With DFT-HSE06, we obtain for ordered Zn₀.₅Hg₀.₅Se₀.₂₅Te₀.₇₅ (No. 25) a cell volume V (8 atoms) of 244.0 Å³.